DFT results

compound  symmetry  system  theory  remark  work function [eV]
SnAc2At2  -  As-for-Sn substitution (As_{Sn}) in a sheet, 1/7 substitution  PBEsol  doubtful  4.02
LaMg2AuGa  I4mm  (001) surface, ending in Au over 2 Mg  r²SCAN  -  3.97
monoclinic MnV3P4O16  Pm  (001) surface plane, top layer O, then P and O  r²SCAN  -  7.92
rhombohedral Hf2CBi2  R-3m  (0001) surface plane  r2SCAN+rVV10  -  4.08
orthorhombic intermetallic YScAg4  Cmmm  (100) surface plane, thickness t = 5.1 Å  HISS  -  3.47
cubic Ru2NbGe (ruthenium niobium germanide)  Fm-3m  (211) surface plane  PBEsol  -  4.18
orthorhombic intermetallic Ca2Pd2Ag  Immm  (101) surface plane, top layer Ca, then 2 Pd  r²SCAN  -  2.49
monoclinic intermetallic Mg4Au2In5  P2/m  (10-1) surface plane  r²SCAN  -  4.29
monoclinic Ti2W2C3 (titanium tungsten carbide)  C2/m  (110) surface plane, thickness t = 8.7 Å  r2SCAN+SOC  -  3.26
trigonal Ta2N (tantalum nitride)  P-31m  (10-10) surface plane, top layer half a layer of Ta2N, then Ta2N  r²SCAN  -  3.42
intermetallic MnIr2Al4  -  thin film exposing the (0001) face, ≈13-Å-thick layer with the outermost Al substituted by Sn, indices in the ordered crystal's lattice basis  HSE03  doubtful  4.48
Cu3V2O9(O2)  C2/m  (100) surface, ending in O over 2 O and O  r²SCAN  -  7.59